According to rVV10, trigonal Ti₅S₂Se₆Te₂ in P3m1, no. 156 has a cell volume of 346.3 Å³ and a number of formula units Z of 1.

According to MACE-MPA-0 (machine-learned potential), rhombohedral LuInO₃ in R3c, no. 161 has a cell volume (hexagonal axes) of 403.5 Å³ and a number of atoms in the cell of 30.

According to rev-vdW-DF2, AlB2As3 in Cmcm has a cell volume (24 atoms) of 478.8 Å³ and a volume per atom of 19.95 Å³.

At the DFT-PBE level, W3Nb in Pm-3m shows a cell volume of 67.83 Å³, a number of formula units Z of 1 and a volume per atom of 16.96 Å³.

At the PET-MAD-S 1.6 (machine-learned potential) level, trigonal Au₃Ag₄Cu₂Sn₃ in P3m1, no. 156 shows a cell volume (12 atoms) of 223.5 Å³ and a volume per atom of 18.62 Å³.

At the SevenNet-l3i5 (machine-learned potential) level, cubic NiCu in Pm3̄m, no. 221 shows a cell volume (Z = 1) of 22.12 Å³.

At the MACE-MPA-0 (machine-learned potential) level, trigonal MnHgS₂ in P3m1, no. 156 (remark: not the ground state) shows a cell volume (Z = 1) of 98.84 Å³.

According to r²SCAN+rVV10, rhombohedral BiInSe₂I in R3m, no. 160 has a cell volume (hexagonal axes, 30 atoms) of 976.2 Å³ and a volume per atom of 32.54 Å³.

According to DFT-r2SCAN, rhombohedral CaMg₂Ni₉ in R3̄m, no. 166 has a cell volume (hexagonal axes, Z = 3) of 469.8 Å³ and a volume per atom of 13.05 Å³.

At the WC level, Na2Li in P-3m1 shows a cell volume (Z = 2) of 190.1 Å³ and a volume per atom of 31.68 Å³.

According to DFT-r2SCAN, tetragonal Ta₅Re₂Os₈Al₅ in I4/m, no. 87 has a cell volume of 596.4 Å³, a number of formula units Z of 2 and a volume per atom of 14.91 Å³.

According to DFT-HSE06, SrSiTeO6 in P312 has a cell volume of 115.1 Å³, a number of formula units Z of 1 and a volume per atom of 12.79 Å³.

At the MACE-MPA-0 (machine-learned potential) level, orthorhombic ZrTaWMoAl₁₂ in Pmm2, no. 25 shows a cell volume of 245.8 Å³ and a number of atoms in the cell of 16.

According to DFT-r2SCAN, tetragonal MnPd₁₅S₁₆ in I4̄, no. 82 has a cell volume of 1122 Å³, a number of formula units Z of 2 and a volume per atom of 17.53 Å³.

According to DFT-r2SCAN, tetragonal Cu₂MoSe₄ in I4̄2m, no. 121 has a cell volume of 342.6 Å³ and a number of atoms in the cell of 14.

According to DFT-PBE, rhombohedral GaAlO₃ in R3c, no. 161 has a cell volume (hexagonal axes) of 281.6 Å³ and a number of atoms in the cell of 30.

At the SevenNet-0 (machine-learned potential) level, monoclinic IrNi₃GeSi₃ in Pm, no. 6 shows a cell volume of 105.2 Å³ and a number of atoms in the cell of 8.

At the DFT-r2SCAN level, CsKTcF6 in P-31c shows a cell volume (18 atoms) of 401.8 Å³ and a volume per atom of 22.32 Å³.

At the DFT-r2SCAN level, monoclinic Mn₃Co₃B₂ in P2₁, no. 4 shows a cell volume of 162.2 Å³ and a number of atoms in the cell of 16.

According to DFT-PBEsol, monoclinic Hf₃TiO₂ in C2/m, no. 12 has a cell volume of 340.8 Å³ and a number of formula units Z of 4.

According to r²SCAN+rVV10, monoclinic Cd₂Sn₂Sb₃P in C2, no. 5 has a cell volume (16 atoms) of 509.3 Å³ and a volume per atom of 31.83 Å³.

According to SevenNet-0 (machine-learned potential), Ga6P2NSb3 in P3m1 has a cell volume of 282.9 Å³ and a number of atoms in the cell of 12.

At the DFT (LDA) level, orthorhombic Bi₂OS₂ in Cmc2₁, no. 36 shows a cell volume (Z = 4) of 423.0 Å³.

According to r²SCAN+rVV10, tetragonal LaMn₂SnBi₅ in P4/nmm, no. 129 has a cell volume of 516.1 Å³ and a number of formula units Z of 2.